DFT results

We ran PBEsol on Bi2OSF2 (Pmc21) and found that its unit cell volume is 204.3 Å³ and its number of atoms in the cell is 12.